First-principles data

| Crystal | Symmetry | Method | Remark | Result |
|---|---|---|---|---|
| Sr3ZnON2 | P4/mmm | r2SCAN | - | magnetic moment per formula unit 0.00 μB |
| SrIrSi4 | Pmma | PBEsol | - | total magnetic moment per formula unit 0.00 μB |
| NbTe4Br | C2/c | r2SCAN+rVV10 | - | total spin moment per formula unit 0.00 μB |
| Li2CdSnS4 | I-42m | r2SCAN | - | net magnetic moment 0.00 μB per formula unit |
| AmPd2Pt3 | P6/mmm | r2SCAN | - | total magnetic moment 0.00 μB/formula unit |
| Ta3Mn3Sn2 | P-6m2 | PBEsol | another spin order may be lower | magnetic moment 5.26 μB/formula unit |
| BaZnClF3 | Cmc21 | r2SCAN | - | M_tot 0.00 μB per formula unit |
| sodium lanthanum titanate | Pmn21 | HSE06 | - | total spin moment 0.00 μB/formula unit |
| potassium tetraiodozincate | P21/m | r2SCAN+rVV10 | - | magnetic moment per formula unit 0.00 μB |
| SbVS4 | P-6m2 | r2SCAN | another spin order may be lower | total spin moment per formula unit 1.02 μB |
| PbS3 | P-421m | r2SCAN+rVV10 | - | net moment per formula unit 0.00 μB |
| Cu2NbO4F | P21/c | r2SCAN | - | net magnetic moment 0.00 μB per formula unit |
| Fe3Rh5 | Cmmm | r2SCAN | - | total spin moment per formula unit 13.23 μB |
| CoRuO3 | R3c | PBE | not the ground state | total magnetic moment per formula unit 2.28 μB |
| CsCuO2 | Cmcm | HSE06 | - | magnetic moment per formula unit 0.00 μB |
| Mn2Rh3Sb | P-3m1 | PBEsol | - | magnetic moment 9.32 μB per formula unit |
| Bi3InTe6 | R3m | r2SCAN+rVV10 | - | net moment per formula unit 0.00 μB |
| HfVN2 | P-3m1 | PW91 | another spin order may be lower | total magnetic moment 1.16 μB/formula unit |
| KTiSnCl6 | C2/c | r2SCAN+U+rVV10 | - | total spin moment 1.00 μB/formula unit |
| Zr5CuSn3 | P63/mcm | PBEsol | - | total spin moment per formula unit 0.00 μB |
| Be2OF2 | Cmc21 | r2SCAN+rVV10 | - | total spin moment 0.00 μB per formula unit |
| MnN2O2Cl4 | C2/m | r2SCAN+rVV10 | - | magnetic moment 5.00 μB per formula unit |
| Cr2Pt2AgAu3 | Fmmm | BEEF-vdW | another spin order may be lower | total spin moment per formula unit 8.44 μB |
| YNMO | P21/c | r2SCAN+U+rVV10 | - | net magnetic moment 5.0 μB/formula unit |
| FeAmO3 | Pnma | r2SCAN+U | - | total spin moment 6.0 μB per formula unit |
| Rh2Sn6Ge | C2/m | r2SCAN | - | magnetic moment per formula unit 0.00 μB |
| Eu7H12Cl2 | P-6 | r2SCAN | - | magnetic moment 49.00 μB/formula unit |
| CuMg30ZnO32 | P4/mmm | r2SCAN | - | total magnetic moment 0.00 μB/formula unit |
| PuGa3 | Pm-3m | LDA (VWN) | - | total spin moment 0.00 μB per formula unit |
| Y3Mg2Os | P4/mmm | r2SCAN | - | total spin moment per formula unit 0.00 μB |
| SrCaS2 | P63mc | r2SCAN+rVV10 | - | total spin moment 0.00 μB per formula unit |
| Zr3Ti3Au2 | Pmm2 | r2SCAN | - | total spin moment per formula unit 0.00 μB |